Q: What does DFT-r2SCAN give for LiY$_2$Os in No. 225?
A: The ΔH$_f$ is -0.20 eV per atom.

Q: What does r2SCAN+rVV10 give for SrS$_2$(100) covered by CuGaS$_2$(101)?
A: The ideal work of separation is 0.905 J/m^2, the shortest nearest-neighbour distance across the interface is 2.16 angstrom and the interface dipole potential is 0.699 eV.